Calculated properties

Within DFT-HSE06, trigonal AlCo2Ge2 [P-3m1, No. 164] is found to have a unit cell volume of 65.05 Å³, a number of formula units Z of 1 and a volume per atom of 13.01 Å³.

CaLaRh2 [Fm-3m] was studied in DFT-r2SCAN, where its unit cell volume equals 339.1 Å³ and its number of atoms in the cell equals 16.

trigonal As2Se3 (diarsenic triselenide) [P-3m1, No. 164] was studied in rev-vdW-DF2, where its unit cell volume (Z = 1) equals 118.0 Å³.

Within DFT-r2SCAN, tetragonal Al3CoCr4 [P4/mmm, No. 123] is found to have a unit cell volume (8 atoms) of 103.4 Å³ and a volume per atom of 12.93 Å³.

Within DFT-r2SCAN, orthorhombic FeScSi [Pnma, No. 62] is found to have a unit cell volume (Z = 4) of 184.6 Å³.

Within DFT-r2SCAN, rhombohedral SbInF6 [R-3, No. 148] (remark: doubtful) is found to have a unit cell volume (hexagonal axes, 24 atoms) of 394.7 Å³.

Within DFT-r2SCAN, Y6O8(O2) [C2/m] is found to have a unit cell volume (Z = 2) of 425.6 Å³ and a volume per atom of 13.30 Å³.

Within DFT-PBE, WC-type molybdenum monophosphide is found to have a unit cell volume (2 atoms) of 29.08 Å³.

Within PET-OMAD-S (machine-learned potential), rhombohedral Al2ZrB6 [R-3m, No. 166] is found to have a unit cell volume (hexagonal axes, 27 atoms) of 248.5 Å³ and a volume per atom of 9.202 Å³.

Within DFT-PBE, trigonal Ti2HfO6 [P-3m1, No. 164] is found to have a unit cell volume (Z = 1) of 89.87 Å³ and a volume per atom of 9.986 Å³.

monoclinic AlSc2YN4 [P2/m, No. 10] was studied in DFT-PBE, where its unit cell volume (8 atoms) equals 93.87 Å³ and its volume per atom equals 11.73 Å³.

Within vdW-DF3-opt2, monoclinic BiYCs2S4 [P2/m, No. 10] is found to have a unit cell volume of 234.5 Å³ and a number of formula units Z of 1.